DFT results

According to r2SCAN, orthorhombic Nb2Pd3Se8 [Pbam] (at 600 K) has a median heat-carrier speed in the most thermally conductive direction of 2.0 km s⁻¹ and a median phonon scattering time for heat-carrying modes in the direction of best heat conduction of 14 ps.
According to r2SCAN, Cu4FeSe4 [I-42m] has a shortest Cu–Se bond length of 2.39 Å and a shortest Fe–Se bond length of 2.43 Å.
At the r2SCAN level, tetragonal Li2AgAsO4 [I-42m] shows a mean Bader basin volume V_Bader of Li of 3.1 Å3, a mean Bader basin volume V_Bader of Ag of 19.2 Å3, a mean Bader basin volume V_Bader of As of 7.7 Å3 and a mean Bader basin volume V_Bader of O of 15.0 Å3.
At the r2SCAN level, SrAl2Te4 [I422] (-2.25% biaxial strain in the (001) plane, other dimensions held) (remark: without LO-TO splitting) shows a highest optical phonon frequency at Γ of 355 cm^-1.
According to r2SCAN shifted to the HSE06 gap, LiRaPO4 [P31c] has a photon energy hν at the 1 per micron onset of direct absorption of 7.34 eV, a calculated absorption onset energy minus bandgap of 1.28 eV, a photon energy hν at the 10 per micron onset of direct absorption of 7.72 eV, an absorption coefficient at 589 nm from direct transitions of 0.00 per μm and a limiting efficiency of a 0.5-micrometre-thick solar cell based on the direct absorption spectrum of 0.0 %.
At the r2SCAN level, tetragonal BaMg4Ge2 [P42/mnm] shows an unscreened Drude ħω_p of 2.93 eV, a lowest of the three principal unscreened plasma energies of 2.59 eV, a lowest plasmon energy of 11.81 eV, a solar absorptance of an opaque sample of 45 %, a daylight transmission at 10 nm thickness of 19 % and a width of the photon-energy range with hyperbolic dispersion of 0.00 eV.
According to HSE06, orthorhombic RbBi(SCN)4 [P21212] has a calculated bandgap of 3.60 eV.
According to r2SCAN, monoclinic Ba3Ag2Si2 [C2/m] has an elastic tensor component C11 of 47.8 GPa, an elastic tensor component C12 of 28.8 GPa, an elastic tensor component C13 of 22.2 GPa, an elastic tensor component C22 of 55.0 GPa, an elastic tensor component C23 of 21.4 GPa and an elastic tensor component C33 of 54.3 GPa.
At the r2SCAN level, the (010) surface of monoclinic HfZr2TiN4 [C2/m] (7.9 Å film) shows a work function φ of 3.21 eV.
According to r2SCAN, tetragonal Sc11Ge10 [I4/mmm] has a bulk modulus K of 92 GPa.
According to r2SCAN+rVV10, tetragonal K2YbCdAs2 [P-4m2] has a conduction-band density-of-states effective mass of 0.59 m₀, an effective density of states in the conduction band at 300 K of 1.1e+19 cm⁻³, an energy offset of the second conduction band from the first of 0.65 eV and an energy separation ΔE to the next valence band of 0.00 eV.
According to r2SCAN, VWMo [Amm2] has a plasma energy of 6.24 eV, a √⟨v_F²⟩ of 7.23 ×10⁵ m/s, a ρλ of 9.73 ×10⁻¹⁶ Ω m², a plasma frequency along the direction where it is lowest of 5.80 eV, an ω_p,max of 6.47 eV and a ρ_0λ along the best axis of 9.09 ×10⁻¹⁶ Ω m².
At the r2SCAN+U level, triclinic Li2CaPuCl8 [P-1] shows a distance to the convex hull of 25 meV atom⁻¹ and a calculated density of 2.93 g/cm3.
At the r2SCAN level, monoclinic AuAsO4 [C2/c] (at 300 K) shows an a-axis phonon thermal conductivity κ_ph of 12 W/m·K, a κ_lat (b axis) of 4.0 W/m·K and a LTC along the c-axis of 10 W/m·K.
According to r2SCAN, zirconium niobium lanthanum oxide glass (Nb/(Zr+Nb+La) = 0.34, La/(Zr+Nb+La) = 0.09) (remark: a learned potential made the glass) has a static relative permittivity of 24.5.
At the PET-OMat-S (machine-learned potential) level, cubic CoNi7 [Fm-3m] shows a Hill shear modulus of 95.26 GPa, a VRH-averaged elastic modulus E of 245.7 GPa, an elastic constant C11 of 272.5 GPa, an elastic constant C12 of 155.8 GPa, an elastic constant C44 of 132.3 GPa and a Poisson's ratio (Hill) of 0.290.
At the r2SCAN level, tetragonal ZrPd4Au3 [I4/mmm] shows a magnitude of the Pd quadrupole coupling constant of 103 MHz and a highest NQR transition frequency for Pd of 30.9 MHz.
According to TASK, tetragonal ScGa2AlN4 [I-4] (on the lattice of ScIn2AlN4) has a calculated direct gap E_g,dir of 3.470 eV.
At the r2SCAN level, orthorhombic LuNiSi2 [Cmcm] shows a calculated bandgap of 0.00 eV.
At the r2SCAN+rVV10 level, Hf3Se2 [I4/mmm] shows an exfoliation energy (E_exf) of 31.57 meV/Å^2.
At the HSE06 level, the (100) surface of tetragonal FeIr2Pt [I-4m2] (7.6 Å film) (remark: doubtful: it includes the strain energy of another functional's geometry) shows a surface formation energy of 2.63 J/m^2.
According to r2SCAN, trigonal Sr3MnGe4As2 [P-3m1] has a bulk modulus K of 49 GPa.
At the r2SCAN level, orthorhombic CaSc5Pd6 [Cmmm] shows a Ca 3d PDOS at E_F (states/eV/Ca atom) of 0.28, a Sc 3d PDOS at E_F (states/eV/Sc atom) of 0.70 and a Pd 4d PDOS at E_F (states/eV/Pd atom) of 0.17.
At the r2SCAN level, trigonal Na3RuO5 [P3121] shows a max. atomic-sphere spin moment m_s of 0.43 μ_B.